{"formula": "NaCa2SbBr8", "sg": "P2/m", "xc": "r²SCAN+rVV10", "electron effective mass m* [mₑ]": 0.77}
{"formula": "C12H28N4O2P2", "sg": "P-1", "xc": "r²SCAN+rVV10", "electron effective mass m* [mₑ]": 13.00}
{"formula": "Fr2KYCl6", "sg": "Fm-3m", "xc": "LDA+SOC", "electron effective mass m* [mₑ]": 0.35}
{"formula": "In2MoSbO8", "sg": "Cmmm", "xc": "r²SCAN+U", "electron effective mass m* [mₑ]": 2.30}
{"formula": "RbV2SbO8", "sg": "C2/m", "xc": "DFT-r2SCAN", "electron effective mass m* [mₑ]": 2.70}
{"formula": "RbNa2CuS2", "sg": "I4/mmm", "xc": "r²SCAN+rVV10", "electron effective mass m* [mₑ]": 0.40}
{"formula": "CuSi2P3", "sg": "Imm2", "xc": "HSE06 + SOC", "electron effective mass m* [mₑ]": 0.37}
{"formula": "K2Na2PoS", "sg": "P4/nmm", "xc": "DFT-r2SCAN", "electron effective mass m* [mₑ]": 0.24}
{"formula": "Tl2Cu3PdF12", "sg": "C2", "xc": "DFT-r2SCAN", "electron effective mass m* [mₑ]": 5.40}
{"formula": "hafnium molybdate", "sg": "P-3m1", "xc": "DFT-PBEsol", "electron effective mass m* [mₑ]": 0.81}
{"formula": "Rb2Cu2MnCl6", "sg": "C2/m", "xc": "r²SCAN+U+rVV10", "electron effective mass m* [mₑ]": 0.47}
{"formula": "C6H4F4Br2N2", "sg": "P-1", "xc": "DFT (LDA)", "remark": "doubtful", "electron effective mass m* [mₑ]": 7.67}
{"formula": "BiGa2AlN4", "sg": "I-4", "xc": "DFT-PBEsol", "electron effective mass m* [mₑ]": 0.54}
{"formula": "Sc4C3", "sg": "I-43d", "xc": "HSE06 with spin-orbit coupling where it matters, over all directions", "electron effective mass m* [mₑ]": 0.38}
{"formula": "C10H12Sb2O4", "sg": "P-1", "xc": "r²SCAN+D3(BJ)", "electron effective mass m* [mₑ]": 1.57}
{"formula": "C5H5BO4", "sg": "P21/c", "case": "-2.4% biaxial strain in the (001) plane", "xc": "HSE06+D3(BJ)", "electron effective mass m* [mₑ]": 4.42}